| Formula | Space group | Method | Hole mass (in the ab plane) [m_e] | Hole mass (along c) [m_e] |
|---|---|---|---|---|
| tetragonal GaCrWO<sub>6</sub> | P4<sub>2</sub>nm, #102 | r2SCAN+U | 5.3 | 17 |